Simulation summary

Formula	Theory	Remark	Result
interface between La(111) and Ta-ended Ta$_2$B(001) (CuAl2 type)	r2SCAN+rVV10	-	work of separation 2.84 J/m²; work of adhesion (at most twice the metal's surface energy) 1.70 J/m²; contact angle 0 degrees; spacing 2.81 Å
cubic ZrO$_2$(110) on top of cubic Mg$_2$Ge(110)	r2SCAN+rVV10	-	work of separation 1.61 J/m²; shortest distance across 1.92 Å; interface dipole -1.69 eV
cubic LaNi$_2$(110) on top of cubic LaAlO$_3$(110)	r2SCAN+rVV10	this method failed a lab check: work of separation	work of separation 1.64 J/m²
cubic YIr$_2$(110) on top of monoclinic Cu$_6$Sn$_5$(001)	r2SCAN+rVV10	-	work of separation 3.18 J/m²; shortest distance across 2.50 Å; contact potential 0.00 eV
I41/amd Sn(110) on I4/mmm WSi2(101)	r2SCAN+rVV10	-	work of separation 1.99 J/m²; shortest distance across 2.75 Å; contact potential -0.643 eV
R-3c Ni3C(01-12) on P6/mmm ScB2(10-11)	r2SCAN+rVV10	-	work of separation 4.26 J/m²; shortest distance across 1.97 Å; contact potential 0.74 eV
cubic ScB$_{12}$(110) on top of rhombohedral ZnPtF$_6$(01-12)	r2SCAN+rVV10	this method failed a lab check: work of separation	work of separation 2.58 J/m²
Pnma TiSi(001) on P21/c Bi2O3(11-1)	r2SCAN+rVV10	this method failed a lab check: work of separation	work of separation 1.58 J/m²
hexagonal NbB$_2$(10-11) on top of tetragonal AgGaTe$_2$(110)	r2SCAN+rVV10	this method failed a lab check: work of separation	work of separation 1.01 J/m²
P21/c La2SiO5(010) on P6322 BaAl2O4(0001)	r2SCAN+rVV10	-	work of separation 1.81 J/m²; shortest distance across 1.75 Å; interface dipole -0.43 eV
orthorhombic BaCu$_4$S$_3$(010) on top of TiO$_2$(101) (I4$_1$/amd)	r2SCAN+rVV10	-	work of separation 0.927 J/m²; shortest distance across 2.59 Å; interface dipole -2.48 eV
interface between Cu(001) and GeO$_2$(110) (rutile structure)	r2SCAN+rVV10	this method failed a lab check: a work of adhesion's change between two substrates	work of separation 1.54 J/m²; work of adhesion (at most twice the metal's surface energy) 1.54 J/m²; contact angle 104 degrees
cubic LaPd$_3$(111) on top of rhombohedral CaPtF$_6$(01-12)	r2SCAN+rVV10	this method failed a lab check: work of separation	work of separation 2.37 J/m²
orthorhombic CoB(210) on top of rhombohedral BiI$_3$(01-12)	r2SCAN+rVV10	this method failed a lab check: work of separation	work of separation 0.81 J/m²
cubic RbI(110) on top of orthorhombic Ba$_2$ZnSb$_2$(010), fit 2	r2SCAN+rVV10	-	work of separation 0.403 J/m²; shortest distance across 3.51 Å; interface dipole -0.251 eV
Pnma BaCu2Se2(001) on Pm-3m K3OI(110)	r2SCAN+rVV10	-	work of separation 0.950 J/m²; shortest distance across 1.78 Å; interface dipole 3.44 eV
hexagonal AgCoO$_2$(10-10) on top of tetragonal InGaAs$_2$(100) [zincblende (110)]	r2SCAN+rVV10	-	work of separation 0.992 J/m²; shortest distance across 1.94 Å; interface dipole 0.0874 eV
monoclinic GaTe(20-1) on top of orthorhombic Ba$_3$P$_4$(110)	r2SCAN+rVV10	-	work of separation 0.31 J/m²; shortest distance across 3.52 Å; interface dipole 0.63 eV
monoclinic Pb$_2$O$_3$(10-1) on top of hexagonal BeO(10-10)	r2SCAN+rVV10	-	work of separation 1.03 J/m²; shortest distance across 1.63 Å; interface dipole -0.11 eV
tetragonal Ta$_5$Si$_3$(101) on top of hexagonal LiNbO$_2$(0001)	r2SCAN+rVV10	this method failed a lab check: work of separation	work of separation 1.40 J/m²
P21/m ZrSe3(001) on Pa-3 MgSe2(110)	r2SCAN+rVV10	-	work of separation 0.30 J/m²; shortest distance across 3.17 Å; interface dipole -0.31 eV
cubic Ge(110) on top of cubic Ca$_3$BiN(110)	r2SCAN+rVV10	-	work of separation 1.31 J/m²; shortest distance across 1.92 Å; interface dipole 3.04 eV
P21/m V2O5(001) on P63mc CdSe(10-10)	r2SCAN+rVV10	-	work of separation 0.252 J/m²; shortest distance across 2.33 Å; interface dipole 1.24 eV
hexagonal MoTe$_2$(0001) on top of orthorhombic V$_2$MoO$_8$(010)	r2SCAN+rVV10	-	work of separation 0.40 J/m²; shortest distance across 3.16 Å; interface dipole -1.87 eV